DFT results

r2SCAN + spin-orbit coupling run on orthorhombic AgAsS (Pnma, no. 62) (remark: The undoped crystal's own electrons and holes change the coefficient by 10 μV/K or more up to 10¹⁸ per cm³ at 300 K, up to 10¹⁹ at 600 K and up to 10²⁰ at 900 K, and the second set's often at heavier doping and lower temperature too. Those values, of which some even have their sign reversed, hang on the gap, and on giving electrons and holes the same relaxation time. r2SCAN usually makes a gap too narrow. HSE06 gives these bands a gap of 0.60 eV) finished: undoped Seebeck coefficient (c, 600 K) = 80 μV/K, undoped Seebeck coefficient (c, 900 K) = 135 μV/K
HSE06 + spin-orbit coupling run on TlP5 (Pmc21) finished: undoped Seebeck coefficient (a, 900 K) = 404 μV/K, undoped Seebeck coefficient (b, 900 K) = -345 μV/K, undoped Seebeck coefficient (c, 900 K) = -816 μV/K
r2SCAN + spin-orbit coupling run on monoclinic RhSbS4 (C2/m, no. 12) (remark: The undoped crystal's own electrons and holes change the coefficient by 10 μV/K or more up to 10¹⁸ per cm³ at 900 K, and the second set's often at heavier doping and lower temperature too. Those values hang on the gap, and on giving electrons and holes the same relaxation time. r2SCAN usually makes a gap too narrow. HSE06 gives these bands a gap of 1.69 eV) finished: undoped Seebeck coefficient (best conducting, 600 K) = 609 μV/K, undoped Seebeck coefficient (best conducting, 900 K) = 444 μV/K, undoped Seebeck coefficient (second, 900 K) = -317 μV/K, undoped Seebeck coefficient (third, 600 K) = 402 μV/K, undoped Seebeck coefficient (third, 900 K) = 487 μV/K
r2SCAN + spin-orbit coupling run on rhombohedral InSbTe2 (R3m, no. 160) (remark: The undoped crystal's own electrons and holes change the coefficient by 10 μV/K or more up to 10²⁰ per cm³ at 300 K, up to 10²⁰ at 600 K and up to 10²⁰ at 900 K, and the second set's often at heavier doping and lower temperature too. Those values hang on the overlap, and on giving electrons and holes the same relaxation time. r2SCAN can close a real gap. HSE06 gives these bands no gap) finished: undoped Seebeck coefficient (a, 300 K) = 31 μV/K, undoped Seebeck coefficient (a, 600 K) = 39 μV/K, undoped Seebeck coefficient (a, 900 K) = 27 μV/K, undoped Seebeck coefficient (c, 300 K) = -12 μV/K, undoped Seebeck coefficient (c, 600 K) = -27 μV/K, undoped Seebeck coefficient (c, 900 K) = -41 μV/K
HSE06 + spin-orbit coupling run on monoclinic Zr2TeS3 (C2/m, no. 12) finished: undoped Seebeck coefficient (third, 300 K) = -565 μV/K, undoped Seebeck coefficient (third, 600 K) = -399 μV/K, undoped Seebeck coefficient (third, 900 K) = -334 μV/K
r2SCAN + spin-orbit coupling run on monoclinic Ga3AsTe2Se (Cm, no. 8) (remark: The undoped crystal's own electrons and holes change the coefficient by 10 μV/K or more up to 10¹⁸ per cm³ at 900 K, and the second set's often at heavier doping and lower temperature too. Those values hang on the gap, and on giving electrons and holes the same relaxation time. r2SCAN usually makes a gap too narrow. HSE06 gives these bands a gap of 1.31 eV) finished: undoped Seebeck coefficient (best conducting, 600 K) = -114 μV/K, undoped Seebeck coefficient (best conducting, 900 K) = -108 μV/K, undoped Seebeck coefficient (second, 600 K) = -685 μV/K, undoped Seebeck coefficient (second, 900 K) = -522 μV/K, undoped Seebeck coefficient (third, 600 K) = -746 μV/K, undoped Seebeck coefficient (third, 900 K) = -543 μV/K
HSE06 + spin-orbit coupling run on tetragonal Sr4SbAsO (I4mm, no. 107) finished: undoped Seebeck coefficient (a, 900 K) = -265 μV/K, undoped Seebeck coefficient (c, 900 K) = -726 μV/K
HSE06 + spin-orbit coupling run on tetragonal BaCdSbF (P4/nmm, no. 129) finished: undoped Seebeck coefficient (a, 600 K) = -225 μV/K, undoped Seebeck coefficient (a, 900 K) = -171 μV/K, undoped Seebeck coefficient (c, 600 K) = -625 μV/K, undoped Seebeck coefficient (c, 900 K) = -423 μV/K
HSE06 + spin-orbit coupling run on LaTiGe3 (P63/mmc) finished: undoped Seebeck coefficient (a, 300 K) = -17 μV/K, undoped Seebeck coefficient (a, 600 K) = -22 μV/K, undoped Seebeck coefficient (a, 900 K) = -25 μV/K, undoped Seebeck coefficient (c, 300 K) = 2 μV/K, undoped Seebeck coefficient (c, 600 K) = 2 μV/K, undoped Seebeck coefficient (c, 900 K) = 0 μV/K
r2SCAN + spin-orbit coupling run on arsenopyrite-type RuSbS (remark: The undoped crystal's own electrons and holes change the coefficient by 10 μV/K or more up to 10¹⁹ per cm³ at 900 K, and the second set's often at heavier doping and lower temperature too. Those values hang on the gap, and on giving electrons and holes the same relaxation time. r2SCAN usually makes a gap too narrow. HSE06 gives these bands a gap of 1.49 eV) finished: undoped Seebeck coefficient (600 K) = 213 μV/K, undoped Seebeck coefficient (900 K) = 93 μV/K
r2SCAN + spin-orbit coupling run on Cd5ZnO6 (C2/m) (remark: The undoped crystal's own electrons and holes change the coefficient by 10 μV/K or more up to 10¹⁹ per cm³ at 300 K, up to 10²⁰ at 600 K and up to 10²⁰ at 900 K, and the second set's often at heavier doping and lower temperature too. Those values, of which some even have their sign reversed, hang on the gap, and on giving electrons and holes the same relaxation time. r2SCAN usually makes a gap too narrow. HSE06 gives these bands a gap of 1.02 eV) finished: undoped Seebeck coefficient (third, 300 K) = -222 μV/K, undoped Seebeck coefficient (third, 600 K) = -111 μV/K, undoped Seebeck coefficient (third, 900 K) = -86 μV/K
r2SCAN + spin-orbit coupling run on monoclinic Cu2HgSnTeS3 (Cm, no. 8) (remark: The undoped crystal's own electrons and holes change the coefficient by 10 μV/K or more up to 10¹⁹ per cm³ at 300 K, up to 10²⁰ at 600 K and up to 10²⁰ at 900 K, and the second set's often at heavier doping and lower temperature too. Those values, of which some even have their sign reversed, hang on the gap, and on giving electrons and holes the same relaxation time. r2SCAN usually makes a gap too narrow. HSE06 gives these bands a gap of 0.51 eV) finished: undoped Seebeck coefficient (third, 300 K) = -112 μV/K, undoped Seebeck coefficient (third, 600 K) = -122 μV/K, undoped Seebeck coefficient (third, 900 K) = -106 μV/K
r2SCAN + spin-orbit coupling run on trigonal zinc oxide (P3m1, no. 156) (remark: The undoped crystal's own electrons and holes change the coefficient by 10 μV/K or more up to 10¹⁸ per cm³ at 900 K, and the second set's often at heavier doping and lower temperature too. Those values hang on the gap, and on giving electrons and holes the same relaxation time. r2SCAN usually makes a gap too narrow. HSE06 gives these bands a gap of 2.44 eV) finished: undoped Seebeck coefficient (900 K) = -524 μV/K
HSE06 + spin-orbit coupling run on rhombohedral K4CdAs2 (R-3m, no. 166) finished: undoped Seebeck coefficient (900 K) = -637 μV/K
r2SCAN + spin-orbit coupling run on HoP5 (P21/m) (remark: The undoped crystal's own electrons and holes change the coefficient by 10 μV/K or more up to 10¹⁹ per cm³ at 600 K and up to 10²⁰ at 900 K, and the second set's often at heavier doping and lower temperature too. Those values, of which some even have their sign reversed, hang on the gap, and on giving electrons and holes the same relaxation time. r2SCAN usually makes a gap too narrow. In the DFT code and without spin-orbit coupling, HSE06 gives these bands a gap of 0.67 eV) finished: undoped Seebeck coefficient (best conducting, 300 K) = -133 μV/K, undoped Seebeck coefficient (best conducting, 600 K) = -109 μV/K, undoped Seebeck coefficient (best conducting, 900 K) = -109 μV/K, undoped Seebeck coefficient (second, 300 K) = -361 μV/K, undoped Seebeck coefficient (second, 600 K) = -254 μV/K, undoped Seebeck coefficient (second, 900 K) = -215 μV/K
HSE06 + spin-orbit coupling run on trigonal CoTaTe2 (P3m1, no. 156) finished: undoped Seebeck coefficient (600 K) = 98 μV/K, undoped Seebeck coefficient (900 K) = 93 μV/K
HSE06 + spin-orbit coupling run on rhombohedral Tl3SbS3 (R3m, no. 160) finished: undoped Seebeck coefficient (a, 900 K) = -334 μV/K, undoped Seebeck coefficient (c, 900 K) = -356 μV/K
HSE06 + spin-orbit coupling run on monoclinic Bi4Te5Se (C2/m, no. 12) finished: undoped Seebeck coefficient (third, 300 K) = 12 μV/K, undoped Seebeck coefficient (third, 600 K) = 49 μV/K, undoped Seebeck coefficient (third, 900 K) = 60 μV/K
HSE06 + spin-orbit coupling run on rhombohedral BiAsSe3 (R3m, no. 160) finished: undoped Seebeck coefficient (300 K) = -233 μV/K, undoped Seebeck coefficient (600 K) = -116 μV/K, undoped Seebeck coefficient (900 K) = -82 μV/K
HSE06 + spin-orbit coupling run on cubic ZrRu3C (Pm-3m, no. 221) finished: undoped Seebeck coefficient (300 K) = 0 μV/K, undoped Seebeck coefficient (600 K) = 0 μV/K, undoped Seebeck coefficient (900 K) = 1 μV/K
r2SCAN + spin-orbit coupling run on hexagonal TmIr3B2 (P6/mmm, no. 191) (remark: The undoped crystal's own electrons and holes change the coefficient by 10 μV/K or more up to 10²¹ per cm³ at 300 K, up to 10²¹ at 600 K and up to 10²¹ at 900 K, and the second set's often at heavier doping and lower temperature too. Those values, of which some even have their sign reversed, hang on the overlap, and on giving electrons and holes the same relaxation time. r2SCAN can close a real gap. In the DFT code and without spin-orbit coupling, HSE06 gives these bands no gap) finished: undoped Seebeck coefficient (a, 300 K) = -4 μV/K, undoped Seebeck coefficient (a, 600 K) = -10 μV/K, undoped Seebeck coefficient (a, 900 K) = -18 μV/K, undoped Seebeck coefficient (c, 300 K) = -15 μV/K, undoped Seebeck coefficient (c, 600 K) = -27 μV/K, undoped Seebeck coefficient (c, 900 K) = -34 μV/K
r2SCAN + spin-orbit coupling run on Mg2Rh5GeB2 (P4/mbm) (remark: The undoped crystal's own electrons and holes change the coefficient by 10 μV/K or more up to 10²⁰ per cm³ at 300 K, up to 10²⁰ at 600 K and up to 10²¹ at 900 K, and the second set's often at heavier doping and lower temperature too. Those values hang on the overlap, and on giving electrons and holes the same relaxation time. r2SCAN can close a real gap) finished: undoped Seebeck coefficient (300 K) = 22 μV/K, undoped Seebeck coefficient (600 K) = 26 μV/K, undoped Seebeck coefficient (900 K) = 28 μV/K
r2SCAN + spin-orbit coupling run on monoclinic PdSnSe4 (C2/m, no. 12) (remark: The undoped crystal's own electrons and holes change the coefficient by 10 μV/K or more up to 10¹⁹ per cm³ at 300 K, up to 10¹⁹ at 600 K and up to 10²⁰ at 900 K, and the second set's often at heavier doping and lower temperature too. Those values, of which some even have their sign reversed, hang on the gap, and on giving electrons and holes the same relaxation time. r2SCAN usually makes a gap too narrow. HSE06 gives these bands a gap of 0.32 eV) finished: undoped Seebeck coefficient (best conducting, 300 K) = 65 μV/K, undoped Seebeck coefficient (best conducting, 600 K) = 50 μV/K, undoped Seebeck coefficient (best conducting, 900 K) = 43 μV/K, undoped Seebeck coefficient (second, 300 K) = -204 μV/K, undoped Seebeck coefficient (second, 600 K) = -157 μV/K, undoped Seebeck coefficient (second, 900 K) = -109 μV/K
HSE06 + spin-orbit coupling run on monoclinic AgZnInTe3 (Cm, no. 8) finished: undoped Seebeck coefficient (600 K) = -430 μV/K, undoped Seebeck coefficient (900 K) = -294 μV/K